DFT results

* lanthanum hexaboride (LaB6) in Pm-3m: r²SCAN density 4.73 g/cm³, energy above competing phases -181 meV/atom, states at Fermi level 0.12 per eV per atom [measured: density 4.73 g/cm³]